| formula | space group | system | functional | remark | heat of solution ΔH_sol at the solubility limit [eV] | volume change [Å³ per solute atom] |
|---|---|---|---|---|---|---|
| Hf₃Si₂ | P4/mbm | isolated Ir impurity | DFT-r2SCAN | it replaces Si | 1.06 | 4.7 |
| L12 scandium trialuminide | - | isolated Au impurity | DFT-r2SCAN | it replaces Al | 0.05 | 0.9 |